DFT results

1. half-Heusler MnPtSn (space group F-43m): hybrid DFT (HSE06) unit-cell volume 244.6 Å³, number of atoms in the cell 12
2. FeRh5 (space group P-3m1): DFT (r2SCAN) volume of the unit cell 81.30 Å³, number of formula units Z 1
3. lead monoselenide (space group R3): r²SCAN+rVV10 cell volume (hexagonal axes) 2157 Å³, number of formula units Z 30
4. VMoN2 (space group P63/mmc): PET-OMat-S (machine-learned potential) unit cell volume 74.60 Å³, number of formula units Z 2, volume per atom 9.326 Å³
5. Cs₂NaCrI₆ (space group P-3m1): DFT (LDA) volume of the conventional unit cell 376.9 Å³, number of formula units Z 1
6. AcOsGe₃ (space group Pm-3n): DFT (r2SCAN) unit cell volume (Z = 8) 816.0 Å³
7. W₂MoSe₄Te₂ (space group Cm): r²SCAN+D3(BJ) cell volume (Z = 2) 399.8 Å³
8. TaNbCr4 (space group F-43m): DFT (LDA) unit-cell volume 315.1 Å³, number of formula units Z 4
9. Ag6InAl (space group R-3): DFT-PBEsol volume of the conventional unit cell (hexagonal axes) 422.6 Å³, number of atoms in the cell 24
10. Cs₄RbCuSb₂ (space group R-3m): PET-OMat-S (machine-learned potential) unit-cell volume (hexagonal axes) 1092 Å³, number of atoms in the cell 24
11. rutile titanium(IV) oxide (space group P4₂/mnm): DFT-PBE cell volume V (6 atoms) 64.15 Å³
12. Al₂NP (space group P3m1): AM05 unit cell volume (Z = 1) 59.95 Å³
13. 2H-YCuO₂ (space group P6₃/mmc): AM05 cell volume (Z = 2) 121.9 Å³
14. Mg₂ZnCd₂O₅ (space group Cm): DFT-PBEsol volume of the unit cell (20 atoms) 268.3 Å³, volume per atom 13.42 Å³
15. Tl₂Bi₂SnO₆ (space group P-3): r²SCAN+rVV10 conventional cell volume (Z = 1) 208.7 Å³
16. GaAlSb₂ (space group R3m): PET-OMat-S (machine-learned potential) cell volume V (hexagonal axes) 361.6 Å³, number of formula units Z 3, volume per atom 30.13 Å³
17. InAsO4 (space group I41/amd): DFT-PBEsol volume of the conventional unit cell (24 atoms) 294.1 Å³
18. LuHfSn4 (space group I41md): DFT (r2SCAN) cell volume 571.2 Å³, number of atoms in the cell 24
19. Rb₂YGaBr₆ (space group R-3): DFT (LDA) volume of the unit cell (hexagonal axes, Z = 3) 988.6 Å³, volume per atom 32.95 Å³
20. CeMnGe (space group P4/nmm): DFT (r2SCAN) unit-cell volume 115.5 Å³, number of atoms in the cell 6
21. Mn₂Fe₂₁B₆ (space group Fm-3m): DFT (r2SCAN) unit cell volume 1217 Å³, number of formula units Z 4
22. MoNbCN (space group P3m1): DFT-PBEsol volume of the conventional unit cell 41.81 Å³, number of formula units Z 1, volume per atom 10.45 Å³
23. SnSi₂ (space group Fm-3m): LAK volume of the unit cell (12 atoms) 279.4 Å³
24. Pt₂Pb₃ (space group P-3m1): DFT (LDA) cell volume (Z = 1) 116.2 Å³, volume per atom 23.24 Å³
25. sphalerite-type cadmium(II) telluride: MACE-MPA-0 (machine-learned potential) cell volume V 294.6 Å³, number of formula units Z 4, volume per atom 36.82 Å³
26. LaRhPtGeSi (space group P4/nmm): DFT (r2SCAN) conventional cell volume 184.8 Å³, number of formula units Z 2
27. Na3CuCl4 (space group Pmn21): DFT (r2SCAN) volume of the conventional unit cell 421.8 Å³, number of formula units Z 2
28. AuAlCl₄ (space group P-42c): HSE06+D3 cell volume (Z = 2) 318.5 Å³
29. BiCu (space group P6₃/mmc): DFT-PBE cell volume 87.82 Å³, number of formula units Z 2
30. Ti₅RhPd₄ (space group P4/mmm): r²SCAN+D3(BJ) conventional cell volume (Z = 1) 149.4 Å³
31. 4H-Ge (space group P63/mmc): GFN1-xTB (tight binding) volume of the conventional unit cell 194.9 Å³, number of atoms in the cell 8, volume per atom 24.36 Å³
32. NaBiTeS (space group P4/nmm): r²SCAN+rVV10 conventional cell volume 231.7 Å³, number of formula units Z 2